{"compound": "intermetallic WPt3Ag2", "space_group": "P4/mmm, #123", "method": "revTPSS", "unit-cell volume [Å³]": 93.36, "number of atoms in the cell": 6}
{"compound": "ordered YTa0.5Nb0.5O4", "space_group": "P1, #1", "method": "MACE-MPA-0 (machine-learned potential)", "unit cell volume [Å³]": 148.8, "number of atoms in the cell": 12}